Computed values

Formula; Symmetry; Case; Functional; Result
WPd6Zn; P4/mmm; -; GGA-PBEsol; energy of formation -0.26 eV per atom
NiCo5S8; F-43m; at 600 K; r²SCAN; "cubic forces at classical thermal displacements percent of harmonic 24; four phonon percent of heat carrying phonons scattering 6; tunnelling percent of conductivity 4"
La2ZnGa4Al3; P-4m2; -; r²SCAN; "permittivity at 633 nm (ε1) -2.6; permittivity at 633 nm (ε2) 28"
PaOI2; R3m; -; r2SCAN+rVV10; magnetisation 0.11 T
Cr2FeAl; Immm; -; r²SCAN; bulk modulus 123 GPa
Ba2Ir2In; Immm; -; r²SCAN; states at the Fermi level 0.45 per eV per atom
ZnSe; -; diffusion of interstitial Na, 1+ charge state; HSE06; migration barrier (in all three dimensions) 0.94 eV
WRuIr2; Ama2; -; r²SCAN; "absorption of a small sphere in water (400 to 700 nm) 5.7 μm²/μm³; absorption of a small sphere in water (700 to 1350 nm) 2.9 μm²/μm³"
Cs3WF6; P4/mnc; -; r2SCAN+U; "mean Bader charge (Cs) 0.92 e; mean Bader charge (W) 2.19 e; mean Bader charge (F) -0.83 e"
Hg2GeS4; I-42m; -; r2SCAN+rVV10 shifted to the HSE06 gap; "calculated onset above band gap 0.03 eV; onset of direct absorption at 10 per μm 3.06 eV; direct absorption at 589 nm 0.95 per μm; efficiency of an ideal solar cell 0.5 μm thick by direct absorption 19.7 %"
K5HBr4; I4/mmm; (001) surface, 16.0 Å film; HSE06; calculated smallest direct gap 4.601 eV
AgPbBr4; P21/c; -; r2SCAN+rVV10; "absorption of a small sphere in water (400 to 700 nm) 6.5 μm²/μm³; absorption of a small sphere in water (700 to 1350 nm) 16 μm²/μm³"